Within r2SCAN, the (110) surface of Y3Ni6Al2 [Im-3m, no. 229] is found to have an adsorption energy of whole H2 in r2SCAN of -0.15 eV.

Within r2SCAN, the (001) surface of HfMoNi6 [Pmm2, no. 25] is found to have an adsorption energy of whole H2 in r2SCAN of -0.58 eV.